Within r²SCAN, the interface between amorphous La0.9Lu0.1O0.91N0.39 and GaP (remark: a learned potential made the glass; this method failed its lab check) is found to have a gate insulator density ρ_ins of 6.116 g/cc and a high-frequency dielectric constant of the insulator of 4.983.
the interface between amorphous Al0.8Sc0.2O0.91N0.39 and GaN was studied in r²SCAN (remark: a learned potential made the glass), where its gate insulator density ρ_ins equals 3.08 g/cc and its high-frequency dielectric constant of the insulator equals 3.48.
the interface between amorphous Si0.8Hf0.2O2 and InGaAs2 was studied in r²SCAN (remark: a learned potential made the glass; this method failed its lab check), where its gate insulator density ρ_ins equals 3.265 g/cc and its high-frequency dielectric constant of the insulator equals 2.344.
Within r²SCAN, the interface between amorphous Si0.6La0.4O1.8 and InGaAs2 (remark: a learned potential made the glass; this method failed its lab check) is found to have a gate insulator density ρ_ins of 4.076 g/cc and a high-frequency dielectric constant of the insulator of 2.962.
Within r²SCAN, amorphous Hf0.8Be0.2O1.1N0.47 on Si (remark: a learned potential made the glass; this method failed its lab check) is found to have a gate insulator density ρ_ins of 8.979 g/cc and a high-frequency dielectric constant of the insulator of 4.925.